r2SCAN run on tetragonal Ca4GeSb (P4/mmm, tetragonal), Mössbauer hyperfine parameters of 121Sb finished: Sb IS vs. InSb = 1.82 mm/s, Sb Mössbauer quadrupole coupling constant e²qQ = -0.18 mm/s, Sb-site V_zz = 0.40 ×10²¹ V/m², EFG asymmetry parameter η at the Sb site = 0.00
r²SCAN+rVV10 run on tetragonal GdSbZr (I4/mmm, tetragonal), Mössbauer hyperfine parameters of 121Sb finished: Sb IS vs. InSb = 2.06 mm/s, Sb Mössbauer quadrupole coupling constant e²qQ = -0.98 mm/s, Sb-site V_zz = 2.24 ×10²¹ V/m², EFG asymmetry parameter η at the Sb site = 0.00
r²SCAN+rVV10 run on orthorhombic AsBa2MgSb (Cmc21, orthorhombic), Mössbauer hyperfine parameters of 121Sb finished: Sb IS vs. InSb = 1.19 mm/s, Sb Mössbauer quadrupole coupling constant e²qQ = 3.82 mm/s, Sb-site V_zz = -8.72 ×10²¹ V/m², EFG asymmetry parameter η at the Sb site = 0.14
r2SCAN run on tetragonal SbSnTi4 (I4mm, tetragonal), Mössbauer hyperfine parameters of 121Sb finished: Sb IS vs. InSb = 2.28 mm/s
r2SCAN run on tetragonal NiOsSb2Ti2 (I-42d, tetragonal), Mössbauer hyperfine parameters of 121Sb finished: Sb IS vs. InSb = 2.87 mm/s, Sb Mössbauer quadrupole coupling constant e²qQ = -1.19 mm/s, Sb-site V_zz = 2.72 ×10²¹ V/m², EFG asymmetry parameter η at the Sb site = 0.63
r²SCAN+rVV10 run on triclinic CuF12Sb2 (P-1, triclinic), Mössbauer hyperfine parameters of 121Sb finished: Sb IS vs. InSb = 9.69 mm/s, Sb Mössbauer quadrupole coupling constant e²qQ = -2.45 mm/s, Sb-site V_zz = 5.59 ×10²¹ V/m², EFG asymmetry parameter η at the Sb site = 0.27
r²SCAN+rVV10 run on monoclinic Cl6SbTl3 (P21/c, monoclinic), Mössbauer hyperfine parameters of 121Sb finished: Sb IS vs. InSb = -10.66 mm/s, Sb Mössbauer quadrupole coupling constant e²qQ = 0.50 mm/s, Sb-site V_zz = -1.14 ×10²¹ V/m², EFG asymmetry parameter η at the Sb site = 0.19
r²SCAN+rVV10 run on monoclinic Cs3Sb2Te6Y (C2/m, monoclinic), Mössbauer hyperfine parameters of 121Sb finished: Sb IS vs. InSb = -7.19 mm/s, Sb Mössbauer quadrupole coupling constant e²qQ = 0.54 mm/s, Sb-site V_zz = -1.23 ×10²¹ V/m², EFG asymmetry parameter η at the Sb site = 0.01
r²SCAN+rVV10 run on orthorhombic LiLuRb2Sb2 (Ibam, orthorhombic), Mössbauer hyperfine parameters of 121Sb finished: Sb IS vs. InSb = 1.33 mm/s, Sb Mössbauer quadrupole coupling constant e²qQ = -4.40 mm/s, Sb-site V_zz = 10.0 ×10²¹ V/m², EFG asymmetry parameter η at the Sb site = 0.15
r²SCAN+rVV10 run on IrSbSe4 (C2/m), 121Sb Mössbauer spectrum finished: Sb IS vs. InSb = -0.63 mm/s, Sb Mössbauer quadrupole coupling constant e²qQ = 4.21 mm/s, Sb-site V_zz = -9.60 ×10²¹ V/m², EFG asymmetry parameter η at the Sb site = 0.57
r²SCAN+rVV10 run on hexagonal KPbSb (P63mc, hexagonal), Mössbauer hyperfine parameters of 121Sb finished: Sb IS vs. InSb = -0.37 mm/s, Sb Mössbauer quadrupole coupling constant e²qQ = 5.52 mm/s, Sb-site V_zz = -12.6 ×10²¹ V/m², EFG asymmetry parameter η at the Sb site = 0.00
r2SCAN run on PdPt6Sb (P4/mmm), 121Sb Mössbauer spectrum finished: Sb IS vs. InSb = 1.39 mm/s, Sb Mössbauer quadrupole coupling constant e²qQ = 1.11 mm/s, Sb-site V_zz = -2.54 ×10²¹ V/m², EFG asymmetry parameter η at the Sb site = 0.00